DFT results

intermetallic Pb3Sn (P63/mmc, hexagonal) by DFT-PBEsol → volume of the conventional unit cell 231.9 Å³, number of formula units Z 2